Computed values

CaSr2S3 (#164), free holes | HSE06 with spin–orbit coupling | highest power factor over relaxation time (with a coefficient of at least 100 microvolt per K, 300 K): 8.4 ×10¹⁰ W/(m K² s)